DFT results

With r2SCAN+rVV10, we obtain for Bi₂La₄AsN₂ (C2/m, No. 12) a shear modulus of elasticity of 20.0 GPa, a Young's modulus of 51.1 GPa, a Poisson ratio of 0.28, a ρ of 6.48 g/cm3, a B of 36.0 GPa and an elastic anisotropy index Aᵁ of 1.7.
With DFT (r2SCAN), we obtain for Y2NiIrGa4 (Amm2) a shear modulus of elasticity of 49.1 GPa, a Young's modulus of 128 GPa, a Poisson ratio of 0.30, a ρ of 8.26 g/cm3, a B of 101 GPa and an elastic anisotropy index Aᵁ of 1.1.
With r2SCAN+rVV10, we obtain for AlY₄Te₃ (Cmmm, No. 65) a shear modulus of elasticity of 31.9 GPa, a Young's modulus of 81.3 GPa, a Poisson ratio of 0.27, a ρ of 5.51 g/cm3, a B of 59.7 GPa and an elastic anisotropy index Aᵁ of 2.2.
Calculations on UMn5P3 (Pnma) with DFT (r2SCAN) yield a shear modulus of elasticity of 81.5 GPa, a Young's modulus of 193 GPa, a Poisson ratio of 0.18, a ρ of 7.97 g/cm3, a B of 101 GPa and an elastic anisotropy index Aᵁ of 0.20.
With DFT (r2SCAN), we obtain for Y₃La (R3̄m, No. 166) a shear modulus of elasticity of 22.2 GPa, a Young's modulus of 54.9 GPa, a Poisson ratio of 0.24, a ρ of 4.81 g/cm3, a B of 35.1 GPa and an elastic anisotropy index Aᵁ of 0.29.
With r2SCAN+rVV10, we obtain for wurtzite indium(III) phosphide a shear modulus of elasticity of 33 GPa and a Young's modulus of 86 GPa. As measured, InP (F-43m) has a shear modulus of 34 GPa and a Young's modulus of 86 GPa.
With DFT (r2SCAN), we obtain for ScZnSn (P63/mmc) a shear modulus of elasticity of 44.9 GPa, a Young's modulus of 112 GPa, a Poisson ratio of 0.25, a ρ of 6.16 g/cm3, a B of 68.9 GPa and an elastic anisotropy index Aᵁ of 0.69.
Calculations on Zr2GaN (R3m) with DFT (r2SCAN) yield a shear modulus of elasticity of 96.7 GPa, a Young's modulus of 239 GPa, a Poisson ratio of 0.24, a ρ of 6.84 g/cm3, a B of 152 GPa and an elastic anisotropy index Aᵁ of 0.04.
With r2SCAN+rVV10, we obtain for Ag₂SrBaSb₂ (P3̄m1, No. 164) a shear modulus of elasticity of 31.5 GPa, a Young's modulus of 77.4 GPa, a Poisson ratio of 0.23, a ρ of 6.42 g/cm3, a B of 44.5 GPa and an elastic anisotropy index Aᵁ of 0.49.
Calculations on GaNiV₄ (Cmmm, No. 65) with DFT (r2SCAN) yield a shear modulus of elasticity of 78.7 GPa, a Young's modulus of 208 GPa, a Poisson ratio of 0.32, a ρ of 7.19 g/cm3, a B of 192 GPa and an elastic anisotropy index Aᵁ of 0.48.
With DFT (r2SCAN), we obtain for ScMg (P4/nmm) a shear modulus of elasticity of 32.2 GPa, a Young's modulus of 79.1 GPa, a Poisson ratio of 0.23, a ρ of 2.42 g/cm3, a B of 48.2 GPa and an elastic anisotropy index Aᵁ of 2.2.
Calculations on CdPt₂Th₂ (P4/mbm, No. 127) with DFT (r2SCAN) yield a shear modulus of elasticity of 38 GPa and a Young's modulus of 102 GPa.
Calculations on TiPdF₆ (R3̄, No. 148) with DFT (r2SCAN) yield a shear modulus of elasticity of 22 GPa and a Young's modulus of 49 GPa.
Calculations on ZrYLa₂P₄ (P2/m, No. 10) with DFT (r2SCAN) yield a shear modulus of elasticity of 60.0 GPa, a Young's modulus of 148 GPa, a Poisson ratio of 0.24, a ρ of 5.07 g/cm3, a B of 93.8 GPa and an elastic anisotropy index Aᵁ of 0.67.
Calculations on NiTaP (Pnma, No. 62) with DFT (r2SCAN) yield a shear modulus of elasticity of 105 GPa, a Young's modulus of 277 GPa, a Poisson ratio of 0.31, a ρ of 11.8 g/cm3, a B of 247 GPa and an elastic anisotropy index Aᵁ of 0.14.
With DFT (r2SCAN), we obtain for Ga₂VTi₃ (P3̄m1, No. 164) a shear modulus of elasticity of 77.4 GPa, a Young's modulus of 193 GPa, a Poisson ratio of 0.24, a ρ of 5.95 g/cm3, a B of 125 GPa and an elastic anisotropy index Aᵁ of 0.29.
Calculations on MgIBr (C2/m, No. 12) with r2SCAN+rVV10 yield a shear modulus of elasticity of 10.1 GPa, a Young's modulus of 25.8 GPa, a Poisson ratio of 0.27, a ρ of 4.18 g/cm3, a B of 16.7 GPa and an elastic anisotropy index Aᵁ of 4.2.
Calculations on Mg4Bi (I4/m) with DFT (r2SCAN) yield a shear modulus of elasticity of 19.0 GPa, a Young's modulus of 49.5 GPa, a Poisson ratio of 0.30, a ρ of 4.25 g/cm3, a B of 41.8 GPa and an elastic anisotropy index Aᵁ of 0.25.
With DFT (r2SCAN), we obtain for ZrCuNaS₃ (Cmcm, No. 63) a shear modulus of elasticity of 18.5 GPa, a Young's modulus of 49.1 GPa, a Poisson ratio of 0.33, a ρ of 3.87 g/cm3, a B of 42.7 GPa and an elastic anisotropy index Aᵁ of 22.
Calculations on In₄Rh₃Ru (R3, No. 146) with r2SCAN+rVV10 yield a shear modulus of elasticity of 49 GPa and a Young's modulus of 135 GPa.
Calculations on AlBe₂CuS₄ (Pc, No. 7) with DFT (r2SCAN) yield a shear modulus of elasticity of 51 GPa and a Young's modulus of 130 GPa.
Calculations on Ga₂Ir₂MgCa (P3̄m1, No. 164) with DFT (r2SCAN) yield a shear modulus of elasticity of 47.5 GPa, a Young's modulus of 121 GPa, a Poisson ratio of 0.27, a ρ of 8.92 g/cm3, a B of 81.1 GPa and an elastic anisotropy index Aᵁ of 1.4.
Calculations on CoMo₈W₇ (Pm3̄m, No. 221) with DFT (r2SCAN) yield a shear modulus of elasticity of 134 GPa and a Young's modulus of 347 GPa.
With DFT (r2SCAN), we obtain for In₃O₄F (Cc, No. 9) a shear modulus of elasticity of 49.9 GPa, a Young's modulus of 134 GPa, a Poisson ratio of 0.34, a ρ of 6.59 g/cm3, a B of 139 GPa and an elastic anisotropy index Aᵁ of 0.64.
With DFT (r2SCAN), we obtain for BeLi₂SiS₄ (I4̄, No. 82) a shear modulus of elasticity of 28.6 GPa, a Young's modulus of 72.8 GPa, a Poisson ratio of 0.28, a ρ of 2.09 g/cm3, a B of 54.1 GPa and an elastic anisotropy index Aᵁ of 1.3.
Calculations on CrAlFeO₄ (C2/c, No. 15) with r2SCAN+U yield a shear modulus of elasticity of 80.4 GPa, a Young's modulus of 212 GPa, a Poisson ratio of 0.32, a ρ of 4.67 g/cm3, a B of 197 GPa and an elastic anisotropy index Aᵁ of 0.94.
With DFT (r2SCAN), we obtain for silicon carbide (P6₃mc, No. 186) a shear modulus of elasticity of 203 GPa, a Young's modulus of 469 GPa, a Poisson ratio of 0.16, a ρ of 3.22 g/cm3, a B of 228 GPa and an elastic anisotropy index Aᵁ of 0.12. Experiment gives SiC (hexagonal, P63mc) a density of 3.2 g/cm³ (300 K). Experiment gives SiC (phase not stated) a shear modulus of 192 GPa (ceramic, armour-grade tile, density 3.154 g/cm3, ultrasonic) and a bulk modulus of 224 GPa. Experiment gives SiC (α, hexagonal, P63mc) a Young's modulus of 480 GPa. Experiment gives SiC (α, wurtzite, P63mc) a Poisson's ratio of 0.16.
Calculations on Sc2ZnAl (Fm-3m) with DFT (r2SCAN) yield a shear modulus of elasticity of 52.0 GPa, a Young's modulus of 129 GPa, a Poisson ratio of 0.24, a ρ of 4.00 g/cm3, a B of 82.1 GPa and an elastic anisotropy index Aᵁ of 2.6.
With DFT (r2SCAN), we obtain for Li2Cu5S5 (R3m) a shear modulus of elasticity of 21 GPa and a Young's modulus of 56 GPa.
With DFT (r2SCAN), we obtain for Y2MgCu2 (P4/mbm) a shear modulus of elasticity of 12.6 GPa, a Young's modulus of 35.5 GPa, a Poisson ratio of 0.41, a ρ of 5.07 g/cm3, a B of 65.2 GPa and an elastic anisotropy index Aᵁ of 0.22.
Calculations on PdY₂Te (Cmcm, No. 63) with r2SCAN+rVV10 yield a shear modulus of elasticity of 31.9 GPa, a Young's modulus of 83.5 GPa, a Poisson ratio of 0.31, a ρ of 6.66 g/cm3, a B of 73.1 GPa and an elastic anisotropy index Aᵁ of 0.86.
With r2SCAN+rVV10, we obtain for HBr phase III (Cmc21) a shear modulus of elasticity of 5.5 GPa, a Young's modulus of 13.3 GPa, a Poisson ratio of 0.20, a ρ of 3.13 g/cm3, a B of 7.4 GPa and an elastic anisotropy index Aᵁ of 1.5. Experiment gives HBr (cubic, Fm-3m) a density of 2.78 g/cm³ (100 K).